Ag₄Cu₂AsPSe₈ (No. 5) by r2SCAN meta-GGA -> volume of the unit cell 762.0 Å³, number of formula units Z 2, volume per atom 23.81 Å³
Y₈GaTe₄S₃ (No. 166) by r²SCAN+rVV10 -> volume of the unit cell (hexagonal axes, 48 atoms) 1223 Å³
HoCo₃B₂ (No. 191) by DFT (PBEsol) -> volume of the unit cell 62.58 Å³, number of atoms in the cell 6, volume per atom 10.43 Å³
BiCuO₂ (No. 12) by DFT (PBEsol) -> volume of the unit cell (8 atoms) 136.8 Å³
GaSiAsSe (No. 187) by HSE06+D3 -> volume of the unit cell 180.6 Å³, number of formula units Z 2, volume per atom 22.58 Å³
ZnSi (No. 166) by MACE-MPA-0 (machine-learned potential) -> volume of the unit cell (hexagonal axes, Z = 6) 180.8 Å³
BaMo₂(P₂O₇)₂ (No. 15) by r²SCAN+U -> volume of the unit cell 1115 Å³, number of formula units Z 4, volume per atom 13.27 Å³
IrRh₂P₃I₅Cl (No. 8) by rVV10 -> volume of the unit cell (Z = 2) 617.2 Å³
Ga₅AlSb₆ (No. 146) by r2SCAN meta-GGA -> volume of the unit cell (hexagonal axes, Z = 3) 1041 Å³
Ge₂STeSe₂ (No. 8) by DFT-LDA -> volume of the unit cell 339.1 Å³, number of formula units Z 2, volume per atom 28.26 Å³
Cu₂Sb₂Se₅ (No. 164) by PBE+D3(BJ) -> volume of the unit cell (9 atoms) 191.9 Å³
As2Se3 (R-3m) by PET-OMat-S+D3(BJ) (machine-learned potential) -> volume of the unit cell (hexagonal axes) 342.4 Å³, number of atoms in the cell 15
InAl(PO₄)₂ (No. 12) by r2SCAN meta-GGA -> volume of the unit cell 259.9 Å³, number of formula units Z 2
Ca₃BN₃ (No. 123) by r²SCAN+SOC -> volume of the unit cell (7 atoms) 102.0 Å³
RhClBr2 (C2/m) by SCAN+rVV10 -> volume of the unit cell 394.9 Å³, number of formula units Z 4, volume per atom 24.68 Å³
CuTaF₆ (No. 87) by r2SCAN meta-GGA -> volume of the unit cell 258.2 Å³, number of atoms in the cell 16